DFT results

At the r²SCAN+rVV10 level, HfVTe4 in P2/m shows a single-crystal elastic constant C46 of 5.5 GPa. According to HSE06 with spin–orbit coupling, an In0.4375Ga0.5625As/In0.4375Al0.1875Ga0.375As0.875Sb0.125 heterostructure, coherently strained to (001)-oriented In0.375Al0.625As has a CBO (second layer relative to the first layer) of 0.222 eV, a VBO (first layer relative to the second layer) of -0.119 eV, a calculated bandgap of the first layer of 0.719 eV and a calculated bandgap of the second layer of 0.822 eV. According to r²SCAN, Zr4IrPt in P4/mcc has a width of the hyperbolic region of 0.00 eV and an average interband contribution to Im(ε) in the 800–2500 nm range of 54. According to RPA+ on r²SCAN's orbitals, Ru migration by the interstitial mechanism in GaP (zinc-blende, charge 0, unpaired electrons: 2) has an activation energy for 3D migration of 0.93 eV. According to r²SCAN+rVV10, body-centered cubic Li(111) on a hexagonal MoP(10-11) substrate has a work of separation (WoS) of 2.65 J/m², a shortest nearest-neighbour distance across the interface of 2.36 Å and a V_CPD of -1.48 eV. According to r²SCAN, MgRh2Ga in P4/mmm has a CIELAB lightness L* of 77, a colour parameter a* of 0.00, a b* of 0.00 and a chroma C* of 0.00. According to r²SCAN, TiIr on AlGaN2(000-1) has an interfacial energy σ of -0.18 J/m². At the rev-vdW-DF2+U level, CuZn2As2O8 in P-1 shows a maximum local spin moment of 0.703 μB. At the GGA-PBEsol level, Ga4B2N4AsP in Cm (remark: doubtful) shows an average high-frequency dielectric constant of 8.149 and a n_avg (long-wavelength limit, mean over directions) of 2.855. At the r²SCAN level, CaSiB in P-6m2 shows an EFG V_zz (Ca) of 0.11 ×10²¹ V/m², a Ca quadrupolar asymmetry parameter η_Q of 0.00, an absolute value of eQV_zz/h at the calcium nucleus of 0.108 MHz, a maximum calcium nuclear quadrupole resonance (NQR) frequency of 0.023 MHz, an EFG V_zz (Si) of 0.53 ×10²¹ V/m² and a Si quadrupolar asymmetry parameter η_Q of 0.00. At the vdW-DF3-opt1 level, MoIr in P4/mmm shows a minimum optical phonon frequency ω_min at the Γ point (imaginary modes negative) of 138.2 cm⁻¹. According to r²SCAN, Zr3Ti2Bi3 in P63/mcm has a number of electrons in occupied 4d states per Zr atom of 3.2, a centroid of the occupied Zr 4d PDOS (E_F = 0) of -1.87 eV, a number of electrons in occupied 3d states per Ti atom of 3.1, a centroid of the occupied Ti 3d PDOS (E_F = 0) of -1.52 eV, a number of electrons in occupied 6s states per Bi atom of 1.6 and a centroid of the occupied Bi 6s PDOS (E_F = 0) of -12.12 eV. According to r²SCAN+rVV10, C16H8BrClF3NO in P-1 has a number of electrons in occupied 2p states per N atom of 3.6, an occupied N 2p band center relative to the valence band maximum of -4.36 eV, a number of electrons in occupied 4p states per Br atom of 5.0, an occupied Br 4p band center relative to the valence band maximum of -3.19 eV, a number of electrons in occupied 3p states per Cl atom of 5.1 and an occupied Cl 3p band center relative to the valence band maximum of -3.78 eV. At the r²SCAN level, the (105) surface of SmCuP2 in I4/mmm (ending in half a plane of P over Cu) shows a surface energy per unit area of 1.00 J/m². At the r²SCAN+rVV10 with HSE06 band edges level, a cubic GeTe(110)/α-Ge3N4(10-10) junction shows a VBO (film relative to the substrate) of 2.03 eV and a CBO (film relative to the substrate) of -1.51 eV. According to HSE06, the oxygen vacancy (V(O)) in non-crystalline O0.6667Hf0.3333 (site-averaged) (remark: this method failed its lab check; a learned potential made the glass) has an effective correlation energy U for charge state +1 of -0.28 eV, an effective correlation energy U for charge state 0 of 0.80 eV and an effective correlation energy U for charge state -1 of -0.01 eV.